Simulation summary

Within r²SCAN+rVV10, amorphous zirconium scandium tantalum magnesium oxide (Zr0.45Sc0.29Ta0.19Mg0.07O1.88) (remark: a learned potential made the glass; this method failed its lab check; its conductivities tend to be low) is found to have a diffuson thermal conductivity (Allen-Feldman) at 300 K of 1.01 W/(m K) and a thermal diffusivity a (T = 300 K) of 0.395 mm²/s.
Within r²SCAN+rVV10, amorphous aluminum hafnium silicon oxide (Al0.41Hf0.34Si0.25O1.795) (remark: a learned potential made the glass; this method failed its lab check; its conductivities tend to be low) is found to have a diffuson thermal conductivity (Allen-Feldman) at 300 K of 0.792 W/(m K) and a thermal diffusivity a (T = 300 K) of 0.348 mm²/s.
Within r²SCAN+rVV10, a-Ca16.6O55.7Al18Ba3Y1.5B3.2Mg2 (remark: a learned potential made the glass; this method failed its lab check; its conductivities tend to be low) is found to have a diffuson thermal conductivity (Allen-Feldman) at 300 K of 0.896 W/(m K) and a thermal diffusivity a (T = 300 K) of 0.410 mm²/s.
a-Ge-Te-As-Se (26 at.% Te, 14 at.% As and 10 at.% Se, balance Ge) was studied in r²SCAN+rVV10 (remark: a learned potential made the glass; this method failed its lab check; its conductivities tend to be low), where its diffuson thermal conductivity (Allen-Feldman) at 300 K equals 0.187 W/(m K) and its thermal diffusivity a (T = 300 K) equals 0.132 mm²/s.
Within r²SCAN+rVV10, amorphous Si72H22N6 at 1.981 g/cm³ (remark: a learned potential made the glass; this method failed its lab check; its conductivities tend to be low) is found to have a diffuson thermal conductivity (Allen-Feldman) at 300 K of 0.527 W/(m K) and a thermal diffusivity a (T = 300 K) of 0.328 mm²/s.
amorphous yttrium silicon lutetium hafnium oxide (Y0.41Si0.22Lu0.21Hf0.16O1.69) was studied in r²SCAN+rVV10 (remark: a learned potential made the glass; this method failed its lab check; its conductivities tend to be low), where its diffuson thermal conductivity (Allen-Feldman) at 300 K equals 0.697 W/(m K) and its thermal diffusivity a (T = 300 K) equals 0.308 mm²/s.
amorphous In46Al35Sn11Zn8 oxide was studied in r²SCAN+rVV10 (remark: a learned potential made the glass; this method failed its lab check; its conductivities tend to be low), where its diffuson thermal conductivity (Allen-Feldman) at 300 K equals 0.789 W/(m K) and its thermal diffusivity a (T = 300 K) equals 0.319 mm²/s.
amorphous N36B35Si29 at 2.561 g/cm³ was studied in r²SCAN+rVV10 (remark: a learned potential made the glass; this method failed its lab check; its conductivities tend to be low), where its diffuson thermal conductivity (Allen-Feldman) at 300 K equals 1.11 W/(m K) and its thermal diffusivity a (T = 300 K) equals 0.549 mm²/s.
Within r²SCAN+rVV10, a-LaZrON (19.8 at.% La, 19.8 at.% Zr, 42.2 at.% O and 18.1 at.% N) (remark: a learned potential made the glass; this method failed its lab check; its conductivities tend to be low) is found to have a diffuson thermal conductivity (Allen-Feldman) at 300 K of 0.767 W/(m K) and a thermal diffusivity a (T = 300 K) of 0.358 mm²/s.
Within r²SCAN+rVV10, a-Al<sub>2</sub>O<sub>3</sub>–HfO<sub>2</sub>–SiO<sub>2</sub>–La<sub>2</sub>O<sub>3</sub> (39.1 mol% Al<sub>2</sub>O<sub>3</sub>, 37.7 mol% HfO<sub>2</sub>, 17.4 mol% SiO<sub>2</sub>, 5.8 mol% La<sub>2</sub>O<sub>3</sub>) (remark: a learned potential made the glass; this method failed its lab check; its conductivities tend to be low) is found to have a diffuson thermal conductivity (Allen-Feldman) at 300 K of 0.886 W/(m K) and a thermal diffusivity a (T = 300 K) of 0.377 mm²/s.
Within r²SCAN+rVV10, amorphous In77Zn13Ge10 oxide (remark: a learned potential made the glass; this method failed its lab check; its conductivities tend to be low) is found to have a diffuson thermal conductivity (Allen-Feldman) at 300 K of 0.744 W/(m K) and a thermal diffusivity a (T = 300 K) of 0.301 mm²/s.
a-Se-Ge-Sb-Ga (25 at.% Ge, 14 at.% Sb and 6 at.% Ga, balance Se) was studied in r²SCAN+rVV10 (remark: a learned potential made the glass; this method failed its lab check; its conductivities tend to be low), where its diffuson thermal conductivity (Allen-Feldman) at 300 K equals 0.177 W/(m K) and its thermal diffusivity a (T = 300 K) equals 0.126 mm²/s.
a-Si:H (12 at.% H, 2.281 g/cc) was studied in r²SCAN+rVV10 (remark: a learned potential made the glass; this method failed its lab check; its conductivities tend to be low), where its diffuson thermal conductivity (Allen-Feldman) at 300 K equals 0.689 W/(m K) and its thermal diffusivity a (T = 300 K) equals 0.400 mm²/s.
a-Si0.159C0.768N0.073:H (18 at.% H, 2.643 g/cc) was studied in r²SCAN+rVV10 (remark: a learned potential made the glass; the glass is under strong stress; this method failed its lab check; its conductivities tend to be low), where its diffuson thermal conductivity (Allen-Feldman) at 300 K equals 1.35 W/(m K) and its thermal diffusivity a (T = 300 K) equals 0.665 mm²/s.
Within r²SCAN+rVV10, a-SiCaYON (27.5 at.% Si, 6.5 at.% Ca, 4.2 at.% Y, 49.4 at.% O and 12.3 at.% N) (remark: a learned potential made the glass; this method failed its lab check; its conductivities tend to be low) is found to have a diffuson thermal conductivity (Allen-Feldman) at 300 K of 0.842 W/(m K) and a thermal diffusivity a (T = 300 K) of 0.423 mm²/s.
Within r²SCAN+rVV10, amorphous indium zinc zirconium oxide (In0.4Zn0.37Zr0.23O1.43) (remark: a learned potential made the glass; this method failed its lab check; its conductivities tend to be low) is found to have a diffuson thermal conductivity (Allen-Feldman) at 300 K of 0.828 W/(m K) and a thermal diffusivity a (T = 300 K) of 0.325 mm²/s.